Calculated properties

r2SCAN+D4 run on UO2(SeO3) [P21/m] finished: unit cell volume (Z = 2) = 211.4 Å³
DFT-r2SCAN run on InPd4Ca2Ge [Pmn2_1] finished: volume of the unit cell (16 atoms) = 316.2 Å³
DFT-r2SCAN run on sodium bismuth sulfide (NaBiS2) [R-3m] finished: conventional cell volume (hexagonal axes, Z = 3) = 286.7 Å³
rVV10 run on Pb2TeI2 [R-3m] finished: volume of the conventional unit cell (hexagonal axes, Z = 3) = 599.6 Å³
rev-vdW-DF2 run on α-nitrogen [Pa-3] finished: volume of the conventional unit cell = 166.6 Å³, number of atoms in the cell = 8, volume per atom = 20.83 Å³
DFT-HSE06 run on Pt5Fe4 [I4/mmm] (remark: doubtful) finished: unit cell volume = 259.7 Å³, number of atoms in the cell = 18
DFT-PBE run on Pt2CoFe [Fm-3m] (remark: not the ground state) finished: conventional cell volume = 224.1 Å³, number of formula units Z = 4
optPBE-vdW run on LuH2I [R-3m] finished: unit cell volume (hexagonal axes, Z = 6) = 415.1 Å³, volume per atom = 17.29 Å³
OFR2 run on AlB2N3 [P-4m2] finished: volume of the unit cell (Z = 2) = 88.19 Å³
MACE-MPA-0 (machine-learned potential) run on PbZrBa2O6 [I4/m] finished: conventional cell volume = 317.1 Å³, number of formula units Z = 2
DFT-PBEsol run on AlGa2AsSe2S [Cm] finished: unit cell volume (14 atoms) = 330.2 Å³, volume per atom = 23.59 Å³
MACE-MPA-0 (machine-learned potential) run on Zn2SeTe [P-4m2] finished: unit cell volume = 107.0 Å³, number of formula units Z = 1
DFT-r2SCAN run on Ga2Mg3N4 [P-3m1] finished: conventional cell volume = 103.2 Å³, number of formula units Z = 1
PW91 run on L12 Pt3Fe [Pm-3m] (remark: not the ground state) finished: unit cell volume (Z = 1) = 59.95 Å³
DFT-r2SCAN run on HfLu2MgO6 [R-3] finished: cell volume V (hexagonal axes) = 371.9 Å³, number of atoms in the cell = 30, volume per atom = 12.40 Å³
N12 run on AsNO [Cc] finished: unit-cell volume (12 atoms) = 183.5 Å³, volume per atom = 15.29 Å³
EAM (force field) run on AgPd [Pmmn] finished: unit-cell volume (Z = 2) = 63.16 Å³, volume per atom = 15.79 Å³
DFT-PBEsol run on Co2CrVTa2 [C2/m] finished: cell volume V (Z = 2) = 156.8 Å³
DFT-PBE run on Bi2SnMg [R3m] finished: cell volume V (hexagonal axes, 12 atoms) = 393.1 Å³
DFT (LDA) run on Zn5CdS3Te3 [P3m1] finished: cell volume V (Z = 1) = 283.0 Å³
DFT-PBEsol run on CaSc2CSn [P4/mmm] finished: unit cell volume = 99.04 Å³, number of formula units Z = 1
r2SCAN+rVV10 run on TaAgRb2S4 [Fddd] finished: unit-cell volume (64 atoms) = 1855 Å³
HSE03 run on Mn5HfO6 [P-6] (remark: not the ground state) finished: unit cell volume = 144.5 Å³, number of formula units Z = 1
DFT-HSE06 run on Mg2Cd3STe4 [Cm] finished: cell volume V = 647.6 Å³, number of formula units Z = 2
DFT-HSE06 run on Zn6Zr3HfSc2 [I4mm] finished: cell volume (24 atoms) = 443.7 Å³
rVV10 run on Ga3Au3S3Te2Se [P31m] finished: unit cell volume = 299.2 Å³, number of atoms in the cell = 12, volume per atom = 24.94 Å³
DFT-r2SCAN run on Cd4Ta2O9 [P-3c1] finished: unit cell volume = 390.6 Å³, number of formula units Z = 2
DFT-r2SCAN run on Mg2Sr2Sb3As [P4mm] finished: volume of the conventional unit cell = 229.9 Å³, number of formula units Z = 1
r2SCAN+rVV10 run on AgCsSe [P6_3/mmc] finished: unit-cell volume (6 atoms) = 189.4 Å³
DFT-r2SCAN run on Sc2LiO3 [P-3m1] finished: conventional cell volume = 125.0 Å³, number of atoms in the cell = 12, volume per atom = 10.42 Å³
vdW-DF2 run on Mg2BaP2 [I4/mmm] finished: unit-cell volume (10 atoms) = 253.4 Å³
PET-OMAD-S (machine-learned potential) run on In2PSb [P3m1] finished: volume of the unit cell = 119.1 Å³, number of formula units Z = 1